DFT results

Q: What does AM05 give for AgFeI4 (space group I-4) (remark: not the ground state)?
A: The lowest zone-center optical phonon frequency (negative if imaginary) is 30.00 cm^-1.

Q: What does GGA-PBEsol give for Zr6InZn intermetallic (space group Pm-3, #200)?
A: The lowest zone-center optical phonon frequency (negative if imaginary) is 107.9 cm^-1, the electron-phonon coupling constant λ is 0.226 and the electron mean free path at 300 K is 9.571 nm.

Q: What does MACE-MPA-0 (machine-learned potential) give for the magnesium lead tin sulfide MgPb2Sn2S5 (space group Imm2, #44) (constrained to the MgPb2Sn2Se5 lattice) (remark: doubtful: the cells may differ in a second way, such as a distortion that only some of them made, so their differences needn't come from the stated change)?
A: The lowest zone-center optical phonon frequency (negative if imaginary) is -151.4 cm^-1.

Task: estimate the MACE-MPA-0 (machine-learned potential) result for CsMg4PAs2 (space group P4/mmm, #123).
Answer: lowest zone-center optical phonon frequency (negative if imaginary) 29.22 cm^-1

Task: estimate the HSE result for Rh5Au intermetallic (space group P4/mmm, #123) (constrained to the Pt5Au lattice).
Answer: lowest zone-center optical phonon frequency (negative if imaginary) 63.97 cm^-1

Q: What does HSE give for the sodium lanthanum cesium telluride NaLa2CsTe4 (space group P2/m, #10)?
A: The lowest zone-center optical phonon frequency (negative if imaginary) is -26.61 cm^-1.

Q: What does PET-MAD-S 1.6 (machine-learned potential) give for the rubidium yttrium thallium selenide RbY2TlSe4 (space group P-6m2, #187)?
A: The lowest zone-center optical phonon frequency (negative if imaginary) is 35.37 cm^-1.

Task: estimate the r²SCAN result for Hf2SiC (space group P63/mmc) (on the lattice of Hf2SiN).
Answer: lowest zone-center optical phonon frequency (negative if imaginary) 69.42 cm^-1

Q: What does HSE06+D3 give for H (space group I4/mmm, #139)?
A: The lowest zone-center optical phonon frequency (negative if imaginary) is 204.9 cm^-1.

Task: estimate the CHGNet 0.3.0 (machine-learned potential) result for A15 V3Sn (biaxially strained by +0.5% in the (001) plane).
Answer: lowest zone-center optical phonon frequency (negative if imaginary) 84.36 cm^-1

Task: estimate the HISS+SOC result for CsSiSe3 (space group P-1, #2).
Answer: lowest zone-center optical phonon frequency (negative if imaginary) 27.56 cm^-1

Task: estimate the GGA-PBEsol result for the thallium tantalum sulfide Tl3TaS4 (space group I-43m, #217).
Answer: lowest zone-center optical phonon frequency (negative if imaginary) 29.55 cm^-1

Q: What does r²SCAN give for MnCo2FeN (space group P4/mmm)?
A: The lowest zone-center optical phonon frequency (negative if imaginary) is 92.59 cm^-1.

Q: What does CHGNet 0.3.0 (machine-learned potential) give for CrB-type YSi (space group Cmcm)?
A: The lowest zone-center optical phonon frequency (negative if imaginary) is 66.51 cm^-1.

Q: What does r²SCAN give for ordered Si0.75Ge0.25 (space group C2/m, #12)?
A: The lowest zone-center optical phonon frequency (negative if imaginary) is 92.38 cm^-1.

Task: estimate the EAM (force field) result for PtNiAl2 intermetallic (space group Fm-3m, #225).
Answer: lowest zone-center optical phonon frequency (negative if imaginary) 128.0 cm^-1

Task: estimate the GGA-PBEsol result for CaLaZn3In (space group P3m1) (on the lattice of BaLaZn3In).
Answer: lowest zone-center optical phonon frequency (negative if imaginary) 54.89 cm^-1

Q: What does rigid-ion Morse (force field) give for MgSc2GeO6 (space group P-3m1) (-0.8% biaxial strain in the (0001) plane)?
A: The lowest zone-center optical phonon frequency (negative if imaginary) is -58.82 cm^-1.

Q: What does PBE0 give for the strontium ruthenium zinc hydride SrRuZnH6 (space group R3m, #160)?
A: The lowest zone-center optical phonon frequency (negative if imaginary) is 61.79 cm^-1.

Task: estimate the PET-OMat-S (machine-learned potential) result for MgNi2Ga intermetallic (space group P4/mmm, #123) (constrained to the MgPt2Ga lattice).
Answer: lowest zone-center optical phonon frequency (negative if imaginary) 59.40 cm^-1

Q: What does GGA-PBEsol give for the cesium sodium silver selenide CsNaAg2Se2 (space group P-3m1, #164)?
A: The lowest zone-center optical phonon frequency (negative if imaginary) is 47.15 cm^-1.

Q: What does HSE give for SnGe5Se5Te (space group P3m1, #156) (at 1 GPa)?
A: The lowest zone-center optical phonon frequency (negative if imaginary) is 34.98 cm^-1.

Task: estimate the HSE result for Mg6RhAg intermetallic (space group I4/mmm, #139).
Answer: lowest zone-center optical phonon frequency (negative if imaginary) 79.62 cm^-1

Q: What does r²SCAN give for Sn2Ge3Se6 (space group C2, #5)?
A: The lowest zone-center optical phonon frequency (negative if imaginary) is -53.03 cm^-1.